DFT results

Pd₃ScO₆ in Cmmm, no. 65 was studied in DFT (r2SCAN), where its ratio of absorption cross-section to particle volume for a small sphere suspended in water at wavelengths of 400 to 700 nm equals 13 μm²/μm³ and its ratio of absorption cross-section to particle volume for a small sphere suspended in water at wavelengths of 700 to 1350 nm equals 2.9 μm²/μm³.

Within DFT (r2SCAN), Sr₅PtIn₂ in Pbam, no. 55 is found to have a formation energy from the elements of -0.5 eV/atom.